First-principles data

Q: What does DFT (r2SCAN) give for Mg15Fe (P-6m2, #187)?
A: The largest on-site spin moment (sphere-integrated) is 3.20 Bohr magnetons.

Task: estimate the DFT (r2SCAN) result for Zr2MnZn6 (P-3m1, #164).
Answer: largest on-site spin moment (sphere-integrated) 3.55 Bohr magnetons

Q: What does DFT (r2SCAN) give for Zr6CoRh5 (Immm, #71)?
A: The largest on-site spin moment (sphere-integrated) is 1.68 Bohr magnetons.

Task: estimate the DFT (r2SCAN) result for CaCuCrS3 (P21/m).
Answer: largest on-site spin moment (sphere-integrated) 2.76 Bohr magnetons

Q: What does r²SCAN+U give for Gd4Mo4O11 (Pbam, #55)?
A: The largest on-site spin moment (sphere-integrated) is 6.86 Bohr magnetons, the average spin splitting within 1 eV below the valence band maximum is 0.003 eV, the average spin splitting in the lowest 1 eV of unoccupied states is 0.003 eV and the energy change from the most favourable altermagnetic order to the most favourable competing order is 0.7 meV per magnetic atom.

Task: estimate the r²SCAN+U result for Ba2CoRuO6 (C2/m).
Answer: largest on-site spin moment (sphere-integrated) 2.87 Bohr magnetons

Task: estimate the r²SCAN+U result for Cu2Mg(PO4)2 (P1).
Answer: largest on-site spin moment (sphere-integrated) 0.76 Bohr magnetons

Task: estimate the DFT (r2SCAN) result for YCoRu (Imma).
Answer: largest on-site spin moment (sphere-integrated) 1.67 Bohr magnetons, average spin splitting within 1 eV below the valence band maximum 0.224 eV, average spin splitting in the lowest 1 eV of unoccupied states 0.17 eV, maximum current spin polarization 73 % and energy change from the most favourable altermagnetic order to the most favourable competing order 19 meV per magnetic atom

Q: What does r²SCAN+U give for Mg2Co3O8 (P-1, #2)?
A: The largest on-site spin moment (sphere-integrated) is 0.90 Bohr magnetons.

Q: What does r²SCAN+U give for LuFeTeO6 (P-31c, #163)?
A: The largest on-site spin moment (sphere-integrated) is 4.02 Bohr magnetons.

Task: estimate the DFT (r2SCAN) result for SrMnIrGe2 (I-4m2).
Answer: largest on-site spin moment (sphere-integrated) 3.46 Bohr magnetons

Task: estimate the DFT (r2SCAN) result for Ba2Fe2Ge2N (C2/m, #12).
Answer: largest on-site spin moment (sphere-integrated) 2.41 Bohr magnetons

Q: What does r²SCAN+U give for La2CuPdO6 (P21/c, #14)?
A: The largest on-site spin moment (sphere-integrated) is 0.66 Bohr magnetons and the energy change from the most favourable altermagnetic order to the most favourable competing order is -11 meV per magnetic atom.

Task: estimate the DFT (r2SCAN) result for rock-salt MnN (Fm-3m, #225).
Answer: largest on-site spin moment (sphere-integrated) 3.30 Bohr magnetons
In the lab, MnN (θ, tetragonally distorted rocksalt, I4/mmm) shows an ordered moment of 3.3 μB (for Mn, 298 K, neutron powder diffraction).

Q: What does r²SCAN+U give for Mn2VF6 (P42/mnm, #136)?
A: The largest on-site spin moment (sphere-integrated) is 4.26 Bohr magnetons, the average spin splitting within 1 eV below the valence band maximum is 0.009 eV, the average spin splitting in the lowest 1 eV of unoccupied states is 0.008 eV and the energy change from the most favourable altermagnetic order to the most favourable competing order is 2.1 meV per magnetic atom.

Q: What does DFT (r2SCAN) give for YMnRhSi2 (I-4m2, #119)?
A: The largest on-site spin moment (sphere-integrated) is 3.29 Bohr magnetons.

Task: estimate the r²SCAN+U result for V2O3F3 (P1, #1).
Answer: largest on-site spin moment (sphere-integrated) 0.75 Bohr magnetons

Q: What does DFT (r2SCAN) give for Ra4GdIr3O12 (R-3m, #166)?
A: The largest on-site spin moment (sphere-integrated) is 6.82 Bohr magnetons.

Q: What does r²SCAN+U give for CsCoF3 (C2/m)?
A: The largest on-site spin moment (sphere-integrated) is 2.64 Bohr magnetons.